Computed values

| formula | symmetry | method | static dielectric constant κ |
|---|---|---|---|
| Lu3O12Y5 | No. 1 | DFT (r2SCAN) | 13 |